First-principles data

Task: estimate the HSE06 result for Cu2F8Ta [No. 164].
Answer: sizes of the largest moments within atomic spheres (Cu) 0.43 μB

Q: What does HSE06 give for Ni2V8O15 [C2/c]?
A: The sizes of the largest moments within atomic spheres (Ni) is 1.66 μB and the sizes of the largest moments within atomic spheres (V) is 1.51 μB.

Task: estimate the HSE06 result for Br6SnV2 [No. 12].
Answer: sizes of the largest moments within atomic spheres (V) 2.60 μB

Task: estimate the HSE06 result for Cs2F6NaTi [No. 12].
Answer: sizes of the largest moments within atomic spheres (Ti) 0.72 μB

Task: estimate the HSE06 result for MnVSbO6 [Pbcn].
Answer: sizes of the largest moments within atomic spheres (Mn) 4.17 μB and sizes of the largest moments within atomic spheres (V) 0.17 μB

Q: What does HSE06 give for Co3F12ScTl2 [No. 12]?
A: The sizes of the largest moments within atomic spheres (Co) is 2.87 μB and the sizes of the largest moments within atomic spheres (F) is 0.12 μB.

Task: estimate the HSE06 result for CoCuO4Tl2 [No. 70].
Answer: sizes of the largest moments within atomic spheres (Co) 1.69 μB

Task: estimate the HSE06 result for CuH6O6Sr2 [No. 14].
Answer: sizes of the largest moments within atomic spheres (Cu) 0.75 μB

Q: What does HSE06 give for CsNiAsF6 [C2]?
A: The sizes of the largest moments within atomic spheres (Ni) is 1.74 μB.

Task: estimate the HSE06 result for Tl2MnF8 [P-1].
Answer: sizes of the largest moments within atomic spheres (Mn) 4.11 μB

Q: What does HSE06 give for Rb2UI4F2 [C2/m]?
A: The sizes of the largest moments within atomic spheres (U) is 1.57 μB.

Task: estimate the HSE06 result for KLi6O6Zr [No. 166].
Answer: sizes of the largest moments within atomic spheres (O) 0.17 μB

Task: estimate the HSE06 result for Ba2FeO4 [No. 139].
Answer: sizes of the largest moments within atomic spheres (Fe) 3.52 μB

Q: What does HSE06 give for BMnNi2O5 [No. 55]?
A: The sizes of the largest moments within atomic spheres (Mn) is 3.37 μB and the sizes of the largest moments within atomic spheres (Ni) is 1.72 μB.

Task: estimate the HSE06 result for NaCrV2O7 [C2].
Answer: sizes of the largest moments within atomic spheres (Cr) 2.42 μB

Task: estimate the HSE06 result for Li5NiSi2O8 [C2].
Answer: sizes of the largest moments within atomic spheres (Ni) 2.02 μB and sizes of the largest moments within atomic spheres (O) 0.18 μB